Calculated properties

| formula | theory | work of separation [J/m²] | shortest distance across [Å] | interface dipole [eV] |
|---|---|---|---|---|
| NdScO₃ (001)/ZnGa₂O₄ (110) interface | r2SCAN+rVV10 | 2.59 | 1.85 | -1.87 |